First-principles data

Crystal; Space group; Theory; Average volume per atom [Å³/atom]
CoAl; C2/m, monoclinic; CHGNet 0.3.0 (machine-learned potential); 12.1
Au₂MoO₄; I4₁/amd, tetragonal; PBE; 21.2
KSrTe4; P4/nbm; r²SCAN; 37.2
Sr₂Bi₂IBr; P4/nmm, tetragonal; rev-vdW-DF2; 33.7